Q: What does HSE06, of the electrons alone, at long wavelengths give for rhombohedral RbTlO₂ (rubidium thallium oxide) in R3̄m?
A: The birefringence is 0.291 and the index of refraction (n) is 2.070.